TiTaC (space group P3m1, #156); PBEsol; cell volume 39.38 Å³; number of formula units Z 1
SnSiGe2 (space group I-42d, #122); r²SCAN; conventional cell volume 394.9 Å³; number of formula units Z 4; volume per atom 24.68 Å³
CsLiCl2 (space group P3_121, #152); PBE0; volume of the unit cell 388.7 Å³; number of formula units Z 3
Cu2SnV3(PO4)6 (space group P1, #1); r2SCAN+U; unit cell volume 443.9 Å³; number of formula units Z 1
Ti3IrRh2 (space group P4/mmm); PET-OMat-S (machine-learned potential); cell volume V (6 atoms) 90.10 Å³
rock-salt SrO; PBE0; unit cell volume (8 atoms) 136.8 Å³
V3Mo2B (space group P4132); PBE; unit cell volume (24 atoms) 318.7 Å³
spinel Sc2CdSe4; LDA; cell volume 1357 Å³; number of formula units Z 8
BaNiO3 (space group P6_3mc, #186); PBEsol; conventional cell volume 129.4 Å³; number of formula units Z 2
KNaSiO3 (space group C2/m); r²SCAN; cell volume 376.1 Å³; number of formula units Z 4
C16 Zr2Ni; EAM (force field); cell volume V (Z = 4) 213.4 Å³
L21 MgNi2Sb; r2SCAN+rVV10; unit-cell volume 225.8 Å³; number of atoms in the cell 16; volume per atom 14.11 Å³
Ba2ZrFeO6 (space group Fm-3m); PBE (remark: doubtful); conventional cell volume (Z = 4) 550.2 Å³
C4H5ErN2O7S (space group P21/c); r2SCAN+rVV10; unit cell volume (Z = 4) 796.8 Å³
Sr4Ag (space group Pm-3m, #221); PBEsol; cell volume V (Z = 1) 234.4 Å³
Na2Ca2US6 (space group C2/m); r2SCAN+rVV10; unit cell volume 532.4 Å³; number of atoms in the cell 22
NbWO2F6 (space group Cm, #8); r2SCAN+rVV10; volume of the conventional unit cell (20 atoms) 293.8 Å³; volume per atom 14.69 Å³
ZnAl2SnO6 (space group R3, #146); r²SCAN; unit cell volume (hexagonal axes) 292.0 Å³; number of atoms in the cell 30
ZrSnSe3 (space group Pnma, #62); HSE06+D3; cell volume 504.6 Å³; number of atoms in the cell 20
Ca2Ag3AuIn2 (space group P-4m2, #115); r²SCAN; unit cell volume (Z = 1) 171.1 Å³
PdCuGa2 (space group Fm-3m, #225); AM05; conventional cell volume 219.5 Å³; number of formula units Z 4
CsCl-type MgAu; optB88-vdW; unit cell volume (Z = 1) 35.73 Å³; volume per atom 17.86 Å³
MnSn2 (space group I4/mcm, #140); r²SCAN; unit cell volume 252.8 Å³; number of atoms in the cell 12
orthorhombic ZnSiN2; PBE; unit cell volume (16 atoms) 169.1 Å³
Mg3Zn2In (space group P4/mmm, #123); MACE-MPA-0 (machine-learned potential); unit cell volume (Z = 1) 118.9 Å³
Ti4Mn3Ru (space group Pmmm, #47); PET-OMat-S (machine-learned potential); unit cell volume 109.4 Å³; number of formula units Z 1
Al4VO7 (space group Cmcm, #63); r2SCAN+U; conventional cell volume (48 atoms) 549.6 Å³; volume per atom 11.45 Å³
Mn3SbO8 (space group P-42_1m, #113); r2SCAN+U; volume of the conventional unit cell (24 atoms) 244.3 Å³; volume per atom 10.18 Å³
LuMn2Rh4Sn (space group P4/mmm, #123); r²SCAN; cell volume V 126.1 Å³; number of atoms in the cell 8; volume per atom 15.76 Å³
K2Na2TiTe4 (space group C222, #21); r²SCAN; volume of the conventional unit cell (18 atoms) 734.6 Å³
YZn9In2 (space group R-3m); r²SCAN; unit-cell volume (hexagonal axes) 614.2 Å³; number of formula units Z 3
Sn3Si2C3 (space group Fmm2, #42); PBEsol; conventional cell volume (Z = 4) 543.6 Å³